Simulation summary

formula, space group, case, method, result
BaInAlTe4, P4/nbm, "neutral Te vacancy, Te-rich", r2SCAN+rVV10, unrelaxed formation energy 3.15 eV; change of net moment 0.0 μB
CaNi2As2, I4/mmm, "neutral Ni vacancy, Ni-rich", r2SCAN, unrelaxed formation energy 0.37 eV; change of net moment 0.0 μB
ordered In0.5Al0.5Sb, #122, "neutral point defect v_Sb, antimony-rich environment", r2SCAN+rVV10, unrelaxed formation energy 3.92 eV; change of net moment 0.9 μB
Y3SbO7, #63, "neutral point defect v_O, Wyck. 16h, x/a = 0.2, y/b = 0.38, z/c = 0.53, O-rich chemical potentials", r2SCAN, unrelaxed formation energy 5.33 eV; change of net moment 0.0 μB
n = 3 Ruddlesden-Popper Ti3Ca4O10, -, "neutral point defect v_Ca, Ca-rich chemical potential, lattice site 8c, frac. coords. [0.01, 0.54, 0.79]", r2SCAN, unrelaxed formation energy 10.49 eV
Sr4RuO6, R-3c, "neutral O vacancy, O-rich", r2SCAN, unrelaxed formation energy 5.47 eV; change of net moment 2 μB
Ca2B2O5, #14, "neutral point defect v_B, lattice site 4e, (x, y, z) = (0.34, 0.54, 0.34), at the B-rich chemical potential", r2SCAN, unrelaxed formation energy 11.02 eV; change of net moment 1 μB
Sr3NiRhO6, R-3c, "neutral Ni vacancy, Ni-rich", r2SCAN+U, unrelaxed formation energy 3.44 eV; change of net moment -4 μB
LaAl4, I4/mmm, "neutral La vacancy, La-rich", r2SCAN, unrelaxed formation energy 3.30 eV
Sr6CaZrB6O18, #148, "neutral point defect v_Sr, strontium-rich environment", r2SCAN, unrelaxed formation energy 10.85 eV; change of net moment 2 μB
ordered NiGe0.5Si0.5, #11, "neutral point defect v_Ni, lattice site 2e, (x, y, z) = (0.0, 0.25, 0.3), at the Ni-rich chemical potential", r2SCAN, unrelaxed formation energy 1.90 eV; change of net moment 0.0 μB
Ta-Pt-In compound TaPt9In2, #123, "neutral point defect v_Ta, tantalum-rich environment", r2SCAN, unrelaxed formation energy 4.02 eV; change of net moment 0.0 μB